Simulation summary

- Ta2WMo6 [C2/m]: r2SCAN elastic constant (C46) 25.3 GPa
- monoclinic ZnLi₂NaF₆ [#15]: HSE06 calculated least direct gap 1.34 eV
- Fe6Zn2B [Fm-3m]: r2SCAN wavelength (dip in reflectance) 440 nm, reflectance (dip in reflectance) 47 %
- trigonal Fe₇Mn₂ [#164]: r2SCAN+SOC spin magnetisation 2.70 T
- tetragonal Co₄Lu₃YC₄ [#121]: r2SCAN formation energy -0.42 eV/atom
- tetragonal CoPr₂BaS₅ [#140]: r2SCAN vibrational free energy (50 K) 31 meV/atom, vibrational free energy (100 K) 27 meV/atom, vibrational free energy (200 K) 7 meV/atom, vibrational free energy (298 K) -24 meV/atom, vibrational free energy (600 K) -160 meV/atom, vibrational free energy (1000 K) -401 meV/atom
- orthorhombic PbCaO₃: r2SCAN bulk over shear modulus 2.25, longitudinal sound speed 5.37 km/s, transverse sound speed 2.84 km/s, mean sound speed 3.17 km/s, Debye temperature 395 K, minimum lattice thermal conductivity 1.1 W/(m K)
- triclinic RbZn₂HP₂O₈ [#2], Znᵢ, at the defect's most favorable μ limit: r2SCAN with HSE06 band edges (remark: further charges may be stable) formation energy with Fermi level in mid gap 3.60 eV
- orthorhombic Pd₂BaGe [#63]: r2SCAN reflectance (450 nm) 42 %, reflectance (550 nm) 46 %, reflectance (633 nm) 48 %, reflectance (650 nm) 49 %
- trigonal Ca₂SrP₂ [#164], T = 300 K: r2SCAN+rVV10 lattice thermal conductivity (a) 4.8 W/(m K), lattice thermal conductivity (b) 4.8 W/(m K), lattice thermal conductivity (c) 4.1 W/(m K)
- CdWSbO6 [P42nm]: r2SCAN+U electrons per atom (filled shells, Sb 5p) 1.0, band centre from the valence band top (filled shells, Sb 5p) -6.09 eV, electrons per atom (filled shells, O 2p) 5.0, band centre from the valence band top (filled shells, O 2p) -3.83 eV
- hexagonal IrBaO₃ [#186]: r2SCAN states at Fermi level with spin-orbit coupling 0.46 per eV per atom
- InP/In0.625Ga0.375As0.5625P0.4375 on InP(001): HSE06+SOC electron barrier from the first layer into the second -0.163 eV, hole barrier from the first layer into the second -0.307 eV, calculated first layer's gap 1.384 eV, calculated second layer's gap 0.915 eV
- CrSnGeO6 [P42nm], (100) surface, ending in 2 O over O: r2SCAN+U outer atoms move out from slab middle (O) 0.12 Å
- tetragonal Ga₂Rh₂La [#139]: r2SCAN formation energy -0.90 eV/atom
- monoclinic Y₅La₁₁O₂₄ [#5]: r2SCAN (remark: without LO-TO splitting) highest zone-center phonon frequency 540 cm-1